| Compound | System | Functional | Result |
|---|---|---|---|
| silicon | F-Pt pair (F_i–Pt_Si) | DFT-HSE06 | total magnetic moment in charge state +1 0 Bohr magnetons; total magnetic moment in charge state 0 1 Bohr magnetons; total magnetic moment in charge state -1 0 Bohr magnetons |
| zinc(II) oxide | Zn-site Al | DFT-HSE06 | total magnetic moment in charge state +1 0 Bohr magnetons |